Simulation summary

hexagonal Hf2Mn3Ge (space group No. 194) / DFT (r2SCAN) / bulk modulus: 98 GPa
hexagonal Sc3ZnGa3Ge2 (space group No. 189) / DFT-PBEsol / bulk modulus: 91 GPa